{"formula": "ScCuSe2", "sg": "P3m1", "xc": "GGA-PBEsol", "unit cell volume [Å³]": 80.93, "number of formula units Z": 1}
{"formula": "Cu-Al compound Cu3Al", "sg": "P3m1", "xc": "r²SCAN", "unit-cell volume [Å³]": 98.75, "number of atoms in the cell": 8, "volume per atom [Å³]": 12.34}
{"formula": "W-Pt-Ni compound WPtNi", "sg": "I4mm", "xc": "GGA-PBEsol", "unit-cell volume [Å³]": 81.53, "number of atoms in the cell": 6, "volume per atom [Å³]": 13.59}
{"formula": "LaGaAsBi", "sg": "C2221", "xc": "r²SCAN", "unit cell volume (16 atoms) [Å³]": 427.5, "volume per atom [Å³]": 26.72}
{"formula": "Sr2IrO4", "sg": "I4/mmm", "xc": "PET-OMat-S (machine-learned potential)", "volume of the unit cell [Å³]": 199.4, "number of atoms in the cell": 14}
{"formula": "Ti-Ta-Ir compound Ti4TaIr", "sg": "C2/m", "xc": "r²SCAN", "volume of the conventional unit cell (Z = 2) [Å³]": 195.5}
{"formula": "AcZn2VN4", "sg": "I-42m", "xc": "r²SCAN", "volume of the conventional unit cell (16 atoms) [Å³]": 211.9}
{"formula": "YScAs (yttrium scandium arsenide)", "sg": "P4/nmm", "xc": "GGA-PBEsol", "unit cell volume [Å³]": 129.0, "number of formula units Z": 2}
{"formula": "Ag-Pd-Cu-Sn compound AgPdCuSn", "sg": "I-4m2", "xc": "HSE06", "volume of the conventional unit cell (Z = 2) [Å³]": 130.9}
{"formula": "Na-Ca-Hg compound NaCaHg", "sg": "Pnma", "xc": "GGA-PBEsol", "unit cell volume [Å³]": 340.2, "number of atoms in the cell": 12}
{"formula": "Ru-Ag-Cu-Ni compound Ru2AgCuNi2", "sg": "Pm", "xc": "PET-OMat-S (machine-learned potential)", "unit cell volume [Å³]": 79.68, "number of formula units Z": 1}
{"formula": "2H delafossite CuYO2", "xc": "r²SCAN", "cell volume (Z = 2) [Å³]": 122.7, "volume per atom [Å³]": 15.34}
{"formula": "fcc Sr", "xc": "GGA-PBE", "unit-cell volume (4 atoms) [Å³]": 219.2}
{"formula": "CO2", "sg": "P42/mnm", "xc": "PET-MAD-S 1.6+D3(BJ) (machine-learned potential)", "unit-cell volume (6 atoms) [Å³]": 85.14}
{"formula": "half-Heusler LiAlSn", "sg": "F-43m", "xc": "r²SCAN", "unit cell volume (Z = 4) [Å³]": 263.5}
{"formula": "NaAuSrSe2 (sodium gold strontium selenide)", "sg": "P2/c", "xc": "r²SCAN", "cell volume (Z = 2) [Å³]": 275.2, "volume per atom [Å³]": 27.52}
{"formula": "Mn-Pt-Al compound Mn2Pt5Al", "sg": "Pbam", "xc": "r²SCAN", "unit cell volume [Å³]": 236.5, "number of formula units Z": 2}
{"formula": "Ta-Ru-Rh-Al compound TaRu2RhAl2", "sg": "P4mm", "xc": "SOGGA", "volume of the unit cell [Å³]": 83.93, "number of formula units Z": 1, "volume per atom [Å³]": 13.99}
{"formula": "La5Pb3", "sg": "P63/mcm", "xc": "r²SCAN", "unit cell volume (Z = 2) [Å³]": 568.4}
{"formula": "W3Co2PbBa6O18", "sg": "P-3m1", "xc": "r²SCAN", "cell volume V [Å³]": 432.0, "number of atoms in the cell": 30}
{"formula": "SnSi2Ge", "sg": "Imm2", "xc": "GGA-PBEsol", "unit cell volume [Å³]": 381.2, "number of formula units Z": 4}
{"formula": "RbCuS (rubidium copper sulfide)", "sg": "Cmcm", "xc": "r2SCAN+D4", "volume of the unit cell [Å³]": 393.5, "number of formula units Z": 4}
{"formula": "SrPbCu2As2", "sg": "P-3m1", "xc": "GGA-PBEsol", "unit cell volume [Å³]": 127.1, "number of formula units Z": 1}
{"formula": "Hf2Ta3N5 (hafnium tantalum nitride)", "sg": "R-3m", "xc": "PET-OMat-S (machine-learned potential)", "cell volume (hexagonal axes) [Å³]": 333.4, "number of formula units Z": 3}
{"formula": "HgCd5S3Te3", "sg": "Cm", "xc": "HSE06", "unit cell volume (Z = 2) [Å³]": 725.4}
{"formula": "InCrBr4", "sg": "Cccm", "xc": "r2SCAN+U+rVV10", "volume of the conventional unit cell (Z = 4) [Å³]": 709.0, "volume per atom [Å³]": 29.54}
{"formula": "Co-Cu-In compound CoCuIn2", "sg": "Imm2", "xc": "r²SCAN", "remark": "doubtful", "volume of the conventional unit cell [Å³]": 138.4, "number of atoms in the cell": 8, "volume per atom [Å³]": 17.30}
{"formula": "BiIn2SbS4", "sg": "C2/m", "xc": "PET-OMat-S (machine-learned potential)", "volume of the conventional unit cell [Å³]": 418.9, "number of atoms in the cell": 16}
{"formula": "SiSn", "sg": "Cm", "xc": "r²SCAN", "conventional cell volume [Å³]": 705.2, "number of formula units Z": 12, "volume per atom [Å³]": 29.38}
{"formula": "Co-Ag-Sn compound CoAgSn4", "sg": "P4/mmm", "xc": "GGA-PBEsol", "unit cell volume [Å³]": 131.7, "number of formula units Z": 1, "volume per atom [Å³]": 21.94}
{"formula": "MoPtGa", "sg": "Cmmm", "xc": "PET-OMat-S (machine-learned potential)", "unit cell volume [Å³]": 186.2, "number of atoms in the cell": 12}
{"formula": "Al2CuO4 spinel", "xc": "rVV10", "conventional cell volume (56 atoms) [Å³]": 549.4, "volume per atom [Å³]": 9.810}